crystal, symmetry, theory, result
orthorhombic K₂SnO₃, Pnma, r2SCAN meta-GGA, volume of the conventional unit cell 418.8 Å³; number of atoms in the cell 24
zinc blende InN, -, RPBE, volume of the conventional unit cell (Z = 4) 130.9 Å³